Computed values

At the PBEsol level, Pb4GaTaO8 in Cmmm shows a cell volume (Z = 2) of 396.9 Å³.
At the r2SCAN level, AgBiO3 in R-3 shows a cell volume (hexagonal axes, Z = 6) of 441.4 Å³.
According to HISS, YAl3O6 in R3 has a cell volume V (hexagonal axes) of 283.9 Å³ and a number of atoms in the cell of 30.
According to PBEsol, scandium orthotantalate (ScTaO4) in P-4m2 has a unit-cell volume (Z = 1) of 62.28 Å³.
At the PBE level, NiTi3Si4 in Pmm2 shows a volume of the conventional unit cell of 114.5 Å³ and a number of formula units Z of 1.
According to PET-MAD-S 1.6 (machine-learned potential), AlGa5InAs7 in R3m has a unit cell volume (hexagonal axes, 42 atoms) of 992.1 Å³.
According to vdW-DF3-opt2, LaMgO in P4/nmm has a cell volume of 113.6 Å³, a number of atoms in the cell of 6 and a volume per atom of 18.93 Å³.
At the r2SCAN+U level, Nb8Co8Sr15NaO48 in F-43m shows a cell volume of 3734 Å³, a number of formula units Z of 4 and a volume per atom of 11.67 Å³.
At the MACE-MPA-0 (machine-learned potential) level, Bi2RuAlO6 in R-3 shows a unit cell volume (hexagonal axes) of 361.9 Å³, a number of formula units Z of 3 and a volume per atom of 12.06 Å³.
At the r2SCAN level, Ni10Pd2Sn3Te2 in I4mm shows a cell volume V (Z = 2) of 494.7 Å³.
At the PBE level, AlBNP in P3m1 shows a volume of the unit cell of 46.48 Å³ and a number of formula units Z of 1.
At the LDA level, Sb2OSe2 in C2/m shows a unit-cell volume of 455.5 Å³ and a number of formula units Z of 4.
According to r2SCAN, Pb6SiC5 in Cm has a unit cell volume of 524.8 Å³ and a number of formula units Z of 2.
At the LDA level, Cd3SSe2 in P-3m1 shows a conventional cell volume of 126.5 Å³ and a number of formula units Z of 1.
According to PET-OMat-S+D3(BJ) (machine-learned potential), Mg2ZnSi3N6 in Cm has a volume of the conventional unit cell (24 atoms) of 255.9 Å³.
At the rigid-ion Morse (force field) level, SnO2 in P63/mmc shows a cell volume V of 347.7 Å³ and a number of formula units Z of 4.